DFT results

[DFT-LDA] Cs2RbIr3S6 [Cm]: cell volume V (Z = 2) = 499.0 Å³, volume per atom = 20.79 Å³
[PET-MAD-S 1.6 (machine-learned potential)] NaLiClI [P4/mmm]: cell volume V = 100.5 Å³, number of formula units Z = 1
[WC] SnBaAu2O4 [P-3m1]: cell volume V = 149.9 Å³, number of formula units Z = 1
[r2SCAN-L] Hf6PdSb [Pm-3]: cell volume V = 165.3 Å³, number of atoms in the cell = 8
[MACE-MPA-0 (machine-learned potential)] VO2 [Pnma] (remark: doubtful: it relaxed to a cell whose proportions differ from the given one's by over 8%): cell volume V = 199.4 Å³, number of formula units Z = 4
[DFT (PBEsol)] Al4NP2As [Pm]: cell volume V = 143.4 Å³, number of atoms in the cell = 8
[PET-OMat-S (machine-learned potential)] Cs2MgClI3 [Immm]: cell volume V (Z = 2) = 605.5 Å³, volume per atom = 43.25 Å³
[r2SCAN+rVV10] Be2Cu5B5Te12 [I-4]: cell volume V (Z = 2) = 1038 Å³
[r2SCAN+U] CrCaNaO3 [Fddd]: cell volume V (Z = 16) = 1066 Å³
[vdW-DF2] La4CuIn3 [Pmm2]: cell volume V (8 atoms) = 268.9 Å³
[r2SCAN meta-GGA] Ti2Pb [P63/mmc]: cell volume V = 113.8 Å³, number of formula units Z = 2, volume per atom = 18.97 Å³
[r2SCAN+D3(BJ)] ordered Zn0.5Cd0.5At2 [P2/m]: cell volume V = 222.0 Å³, number of atoms in the cell = 6
[r2SCAN meta-GGA] BiAg2Ca8 [C2/m]: cell volume V (22 atoms) = 743.2 Å³, volume per atom = 33.78 Å³
[DFT (PBE)] wurtzite InN [P6_3mc]: cell volume V = 63.95 Å³, number of formula units Z = 2
[MACE-MPA-0 (machine-learned potential)] Ni2InBi [Immm]: cell volume V (Z = 2) = 144.1 Å³
[r2SCAN meta-GGA] CrFeSb4 [P2/m]: cell volume V = 132.9 Å³, number of formula units Z = 1